DFT results

At the PBE level, β-Sn shows a conventional cell volume of 113.6 Å³ and a number of atoms in the cell of 4. At the rev-vdW-DF2 level, Ca2N [R-3m] shows a unit-cell volume (hexagonal axes) of 209.8 Å³ and a number of formula units Z of 3. According to r2SCAN, orthorhombic IrOsTa [Ama2] has a unit cell volume (Z = 4) of 184.2 Å³. At the r2SCAN+rVV10 level, monoclinic TiNa₂Te₃ [C2/m] shows a unit-cell volume of 669.4 Å³ and a number of formula units Z of 4. According to PET-OMat-S (machine-learned potential), MoRuAl4 [Cmmm] has a unit-cell volume of 177.2 Å³ and a number of atoms in the cell of 12. At the r2SCAN level, monoclinic Al₃Te₅ [P2₁/c] shows a conventional cell volume of 1116 Å³ and a number of atoms in the cell of 32. At the SevenNet-l3i5 (machine-learned potential) level, rhombohedral ordered Zr₀.₂₅Ti₀.₇₅N [R-3m] shows a cell volume V (hexagonal axes, 24 atoms) of 245.8 Å³. According to r2SCAN, hexagonal GaIrLa [P-62m] has a volume of the conventional unit cell (Z = 3) of 188.0 Å³ and a volume per atom of 20.89 Å³.